According to r²SCAN, AgCa8N4 (space group I4/m, #87) has a hull distance of 71 meV per atom, an energy of cohesion of 3.74 eV atom⁻¹, a DOS(E_F) of 0.24 per eV per atom, a bare Sommerfeld coefficient of 7.3 mJ/(mol K²) and a crystal density of 2.88 g/cm^3.

At the r²SCAN level, MgRh2Al (space group P4/mmm) shows a hull distance of 0.0 meV per atom, an energy of cohesion of 4.94 eV atom⁻¹, a DOS(E_F) of 0.27 per eV per atom, a bare Sommerfeld coefficient of 2.52 mJ/(mol K²) and a crystal density of 7.68 g/cm^3.

According to r²SCAN, CsNp(PO4)2 (space group P-3) has a constant-volume heat capacity at 50 K of 62 J/(mol K), a constant-volume heat capacity at 100 K of 110 J/(mol K), a constant-volume heat capacity at 200 K of 170 J/(mol K), a constant-volume heat capacity at 298 K of 209 J/(mol K), a constant-volume heat capacity at 600 K of 264 J/(mol K) and a constant-volume heat capacity at 1000 K of 284 J/(mol K).

At the r²SCAN+rVV10 level, Ag3Br8Hf (space group C222, #21) shows a hull distance of 29 meV per atom, an energy of cohesion of 3.19 eV atom⁻¹, a DOS(E_F) of 0.41 per eV per atom, a bare Sommerfeld coefficient of 11.5 mJ/(mol K²), a crystal density of 5.57 g/cm^3 and a formation energy with SOC of -0.853 eV atom⁻¹.

At the PBEsol+DMFT at 600 K with a fixed double counting, paramagnetic level, tetragonal Fe2B (space group I4/mcm) (double counting: fixed, bands: pbesol, kelvin: 600) shows a DMFT spectral gap in the paramagnetic state of 0.0 eV, a m*/m_DFT from DMFT of 2.50, a γ_DMFT per f.u. of 45.8 mJ/(mol K²), a largest PM-state long-lived site magnetic moment along one axis calculated with DMFT of 1.10 μ_B and a largest equal-time local moment ⟨m_z²⟩^(1/2) from dynamical mean-field theory (DMFT) of 2.03 μ_B. In experiments on Fe2B (I4/mcm), the band gap is 0 eV (a metal, no gap) and the Sommerfeld coefficient is 10.641 mJ/(mol K²).

At the r²SCAN level, MgZnS2 (space group P-4m2) shows a mean atomic volume V_at (T = 300 K) of 21.27 Å^3/atom, a ρ(300 K) of 3.00 g/cm^3, a static bulk modulus of 68 GPa, a bulk modulus at 0 K of 67 GPa, a bulk modulus at room temperature of 66 GPa and an isobaric heat capacity at room temperature of 89.2 J/(mol K).

According to r²SCAN, As3C3Hf2Nb4 (space group C2/c, #15) has a hull distance of 1 meV per atom, an energy of cohesion of 6.72 eV atom⁻¹, a DOS(E_F) of 0.25 per eV per atom, a bare Sommerfeld coefficient of 7.0 mJ/(mol K²), a crystal density of 9.26 g/cm^3 and a formation energy with SOC of -0.891 eV atom⁻¹.

According to r²SCAN, half-Heusler MnPdSb has a hull distance of 0.0 meV per atom, an energy of cohesion of 3.77 eV atom⁻¹, a DOS(E_F) of 0.30 per eV per atom, a bare Sommerfeld coefficient of 2.10 mJ/(mol K²), a crystal density of 7.87 g/cm^3 and a formation energy with SOC of -0.473 eV atom⁻¹.

According to PET-MAD, harmonic, on a structure that the potential relaxed and DFT didn't, MgHfAl (space group Cmcm) has an upper-to-lower edge frequency ratio of the lowest phonon band gap (machine-learning potential, 1 if no gap) of 1.03, a vibrational zero-point energy calculated with a machine learning force field of 35.6 meV per atom and a MLIP vibrational entropy S_vib at 298 K of 93.3 J/(mol K).

At the PBEsol+DMFT level, VB (space group I41/amd) shows an electronic heat capacity coefficient of 1.720 mJ/(mol K²).

At the r²SCAN level, H2Li2Pd (space group I4/mmm, #139) shows a constant-volume heat capacity at 50 K of 14.0 J/(mol K), a constant-volume heat capacity at 100 K of 33.0 J/(mol K), a constant-volume heat capacity at 200 K of 65.0 J/(mol K), a constant-volume heat capacity at 298 K of 83.0 J/(mol K), a constant-volume heat capacity at 600 K of 105.0 J/(mol K) and a constant-volume heat capacity at 1000 K of 115.5 J/(mol K).

According to r²SCAN+rVV10, BeTe2Zn (space group P-4m2, #115) has a phonon entropy S_ph(50 K) of 18.8 J/(mol K), a phonon entropy S_ph(100 K) of 50.4 J/(mol K), a phonon entropy S_ph(200 K) of 99.2 J/(mol K), a phonon entropy S_ph(298 K) of 133.6 J/(mol K), a phonon entropy S_ph(600 K) of 199.6 J/(mol K) and a phonon entropy S_ph(1000 K) of 249.6 J/(mol K).

At the r²SCAN level, Hf2Pt3Zn (space group P4mm, #99) shows a hull distance of 21 meV per atom, an energy of cohesion of 6.25 eV atom⁻¹, a DOS(E_F) of 0.30 per eV per atom, a bare Sommerfeld coefficient of 4.20 mJ/(mol K²), a crystal density of 16.36 g/cm^3 and a formation energy with SOC of -1.026 eV atom⁻¹.

At the PBEsol+DMFT level, CoSb2Sm (space group P4/nmm, #129) shows an electronic heat capacity coefficient of 17.744 mJ/(mol K²).

At the PBEsol+DMFT level, ordered FeIn0.2Al0.8 (space group P4/mmm, #123) shows an electronic heat capacity coefficient of 20.26 mJ/(mol K²).

According to r²SCAN, ordered Sn0.5Ge0.25Si0.25O2 (space group Cmmm, #65) has a lowest Γ-point phonon frequency excluding acoustic modes (imaginary reported as negative) of 130.3 cm-1, a coefficient of linear expansion at room temperature averaged over the three principal axes of 4.095 ppm/°C, a Gruneisen gamma at room temperature of 1.070, a Cp (300 K) of 51.78 J/(mol K) and a standard entropy at 298.15 K of 42.75 J/(mol K).